crystal & space group & method & result \\
\hline
VTi$_{5}$Sb$_{2}$ & P-4m2, tetragonal & r2SCAN & quadrupole coupling size (Sb) 41.1 MHz; highest NQR line (Sb) 12.2 MHz \\
CaLaPtZn & Amm2 & r2SCAN & quadrupole coupling size (La) 27.0 MHz; highest NQR line (La) 5.61 MHz; field gradient Vzz (Zn) 3.74 ×10²¹ V/m²; field gradient's asymmetry (Zn) 0.04; quadrupole coupling size (Zn) 11.0 MHz; highest NQR line (Zn) 3.31 MHz \\